Simulation summary

monoclinic lithium strontium bromide (Li2SrBr4) (C2/m) by AFQMC on cohesion (against r2SCAN+rVV10) => AFQMC correction to the cohesive energy 0.00 eV atom⁻¹
tetragonal KN3 (I4/mcm) by AFQMC on cohesion (against r2SCAN) => AFQMC correction to the cohesive energy -0.05 eV atom⁻¹
trigonal barium silver selenide (BaAg2Se2) (P-3m1) by AFQMC on cohesion (against r2SCAN+rVV10) => AFQMC correction to the cohesive energy -0.26 eV atom⁻¹
defect chalcopyrite zinc gallium selenide (I-4) by AFQMC on cohesion (against r2SCAN) => AFQMC correction to the cohesive energy 0.07 eV atom⁻¹